{"formula": "SrCd2Al3", "sg": "P6/mmm", "xc": "PBEsol", "lowest zone-centre optic mode frequency (negative when imaginary) [cm^-1]": 66.01, "basal-plane resistivity due to electron-phonon scattering at 300 K [micro-ohm cm]": 18.89, "phonon contribution to the c-axis resistivity at 300 K [micro-ohm cm]": 15.34, "λep": 0.646, "300 K electron mean free path [nm]": 6.856}
{"formula": "Au4Si3Sb", "sg": "I4/mmm", "xc": "PET-OMat-S (machine-learned potential)", "lowest zone-centre optic mode frequency (negative when imaginary) [cm^-1]": -28.09}
{"formula": "TaWV2S8", "sg": "Pmm2", "case": "+2.4% biaxial strain in the (010) plane", "xc": "rVV10", "lowest zone-centre optic mode frequency (negative when imaginary) [cm^-1]": 22.38}
{"formula": "Sr2CuZnO4", "sg": "P4/mmm", "case": "lattice parameters set to Ba2CuZnO4 values", "xc": "PBEsol", "lowest zone-centre optic mode frequency (negative when imaginary) [cm^-1]": -56.71}
{"formula": "Al5P3BiSb", "sg": "R3m", "case": "+5.4% [1-100]/[0001] shear strain", "xc": "PBEsol", "lowest zone-centre optic mode frequency (negative when imaginary) [cm^-1]": 28.14}
{"formula": "Na6H4IBr", "sg": "C2/m", "xc": "r²SCAN", "lowest zone-centre optic mode frequency (negative when imaginary) [cm^-1]": 53.38, "⟨ε∞⟩": 3.015, "orientationally averaged refractive index in the long-wavelength limit": 1.736}
{"formula": "TiSiC2", "sg": "R3m", "case": "+2% isotropic strain within the (0001) plane", "xc": "r²SCAN", "lowest zone-centre optic mode frequency (negative when imaginary) [cm^-1]": 98.17, "⟨ε∞⟩": 11.90, "orientationally averaged refractive index in the long-wavelength limit": 3.449}
{"formula": "TaRh2Al", "sg": "P4/mmm", "xc": "r²SCAN", "lowest zone-centre optic mode frequency (negative when imaginary) [cm^-1]": 132.1}
{"formula": "Zr3Zn", "sg": "Pm-3m", "xc": "PBEsol", "lowest zone-centre optic mode frequency (negative when imaginary) [cm^-1]": 151.2, "λep": 0.496, "300 K electron mean free path [nm]": 3.670}
{"formula": "Mg2HgZnTe4", "sg": "Pmm2", "case": "(100) in-plane biaxial strain of +1.6%, no out-of-plane cell relaxation", "xc": "r²SCAN", "lowest zone-centre optic mode frequency (negative when imaginary) [cm^-1]": 28.13}
{"formula": "GeSi10C", "sg": "P3m1", "case": "+1.5% biaxial strain in the (11-20) plane", "xc": "r²SCAN", "lowest zone-centre optic mode frequency (negative when imaginary) [cm^-1]": 69.99}
{"formula": "Au2PdInSb", "sg": "P3m1", "xc": "PBEsol", "lowest zone-centre optic mode frequency (negative when imaginary) [cm^-1]": 73.04}
{"formula": "Zn3Pt6CoNi2", "sg": "C2/m", "xc": "r²SCAN", "lowest zone-centre optic mode frequency (negative when imaginary) [cm^-1]": 53.02}
{"formula": "HfZrInAl", "sg": "P4mm", "xc": "HSEsol", "lowest zone-centre optic mode frequency (negative when imaginary) [cm^-1]": 95.35}
{"formula": "antiperovskite Ca3SnO", "case": "+0.75% isotropic strain within the (111) plane", "xc": "PBEsol", "lowest zone-centre optic mode frequency (negative when imaginary) [cm^-1]": 111.0}
{"formula": "MgTaIrZn", "sg": "F-43m", "xc": "SevenNet-0 (machine-learned potential)", "lowest zone-centre optic mode frequency (negative when imaginary) [cm^-1]": 45.56}
{"formula": "cubic perovskite BZO", "case": "+4.5% [110]/[001] shear strain", "xc": "SG4", "lowest zone-centre optic mode frequency (negative when imaginary) [cm^-1]": 69.81, "⟨ε∞⟩": 4.949, "orientationally averaged refractive index in the long-wavelength limit": 2.225, "observed": "unstrained BaZrO3 (Pm-3m): electronic permittivity 4"}
{"formula": "Al3As2Sb", "sg": "P3m1", "xc": "PBEsol", "lowest zone-centre optic mode frequency (negative when imaginary) [cm^-1]": 50.37}
{"formula": "Sc2Si3Ge", "sg": "R-3m", "xc": "MACE-MPA-0 (machine-learned potential)", "lowest zone-centre optic mode frequency (negative when imaginary) [cm^-1]": -42.47}
{"formula": "Y6Ge3Se2S", "sg": "C2/m", "case": "+1.5% isotropic strain within the (001) plane", "xc": "r²SCAN", "lowest zone-centre optic mode frequency (negative when imaginary) [cm^-1]": 104.3}
{"formula": "YCoAl2", "sg": "Cmcm", "case": "+1.5% uniaxial strain along [100]", "xc": "HSE06", "lowest zone-centre optic mode frequency (negative when imaginary) [cm^-1]": 114.5}
{"formula": "NaRuF6", "sg": "R-3", "xc": "r²SCAN", "remark": "doubtful: two programs disagree under PBEsol", "lowest zone-centre optic mode frequency (negative when imaginary) [cm^-1]": 82.20}
{"formula": "La2Si2Te", "sg": "R-3m", "xc": "PBEsol", "lowest zone-centre optic mode frequency (negative when imaginary) [cm^-1]": 101.4, "basal-plane resistivity due to electron-phonon scattering at 300 K [micro-ohm cm]": 17.58, "phonon contribution to the c-axis resistivity at 300 K [micro-ohm cm]": 307.8, "λep": 0.435, "300 K electron mean free path [nm]": 7.492}
{"formula": "Sn2GeSe3", "sg": "P3m1", "case": "+0.8% isotropic strain within the (11-20) plane", "xc": "PBEsol", "lowest zone-centre optic mode frequency (negative when imaginary) [cm^-1]": 16.87}
{"formula": "AlNb2Mo3", "sg": "Cmmm", "xc": "MACE-MPA-0 (machine-learned potential)", "lowest zone-centre optic mode frequency (negative when imaginary) [cm^-1]": 84.37}
{"formula": "HfZrTi2As2", "sg": "I4mm", "xc": "r²SCAN", "lowest zone-centre optic mode frequency (negative when imaginary) [cm^-1]": 103.2}
{"formula": "ramsdellite-type titania", "case": "5 GPa", "xc": "PET-OMAD-S (machine-learned potential)", "lowest zone-centre optic mode frequency (negative when imaginary) [cm^-1]": 81.11}
{"formula": "CsRbThSnS4", "sg": "P2/m", "xc": "MACE-MPA-0 (machine-learned potential)", "lowest zone-centre optic mode frequency (negative when imaginary) [cm^-1]": 21.66}
{"formula": "Sc6Sn2N", "sg": "P-3m1", "xc": "PBEsol", "lowest zone-centre optic mode frequency (negative when imaginary) [cm^-1]": 106.7, "basal-plane resistivity due to electron-phonon scattering at 300 K [micro-ohm cm]": 52.81, "phonon contribution to the c-axis resistivity at 300 K [micro-ohm cm]": 104.8, "λep": 0.755, "300 K electron mean free path [nm]": 3.128}
{"formula": "Au6Bi3Te2Se", "sg": "Cm", "case": "lattice parameters set to Au6Sb3Te2Se values", "xc": "r²SCAN", "lowest zone-centre optic mode frequency (negative when imaginary) [cm^-1]": 37.01}
{"formula": "BaMnWO6", "sg": "P312", "case": "uniaxial [11-20] strain of +2%, laterally clamped", "xc": "HSE06", "lowest zone-centre optic mode frequency (negative when imaginary) [cm^-1]": 69.49}
{"formula": "HfTiN2S", "sg": "I4mm", "case": "-0.5% biaxial strain in the (001) plane", "xc": "LDA", "lowest zone-centre optic mode frequency (negative when imaginary) [cm^-1]": 58.25}